Crystal	Space group	Case	Functional	Result
La8Rh2IrPt	P2/m	-	r2SCAN	energy above hull 41 meV/atom; cohesive energy 5.26 eV/atom; states at Fermi level 0.91 per eV per atom; unenhanced Sommerfeld coefficient 25.8 mJ/(mol K²); density 6.98 g/cm³; formation energy with spin-orbit coupling -0.656 eV/atom
Cr3C2(0001) slab	No. 167	4.5-Å-thick slab	PBEsol+DMFT	electronic heat capacity coefficient γ 41.150 mJ/(mol K²)